DFT results

Compound	Space group	Case	Theory	Calculated gap between filled and empty levels [eV]
In4Ga2P5As	Cm	neutral P vacancy (site 3 of 5), 36-atom cell	LDA	0.000
Cd1 Hg5 Se1 Te5	P1	neutral antisite Se on the Hg sublattice ($\mathrm{Se_{Hg}}$) (site 4 of 5), cell size N$_{atoms}$ = 24	GGA-PBEsol	0.000